Calculated properties

When MnAlSi62 in R3m is calculated with r²SCAN, the maximum local magnetic moment is 3.18 μ_B, the saturation magnetization is 0.00 T and the energy of the lowest non-ferromagnetic order relative to the ferromagnetic state is -34 meV per magnetic atom.

When CoSn2Ge in Cmce is calculated with r²SCAN, the maximum local magnetic moment is 0.91 μ_B, the saturation magnetization is 0.00 T, the abs(P(EF)) is 0.00 % and the energy of the lowest non-ferromagnetic order relative to the ferromagnetic state is -23 meV per magnetic atom.